compound & space group & method & unit cell volume (Z = 2) [Å³] \\
\hline
hafnium chromium nitride (HfCrN) & #129 & r2SCAN & 70.92 \\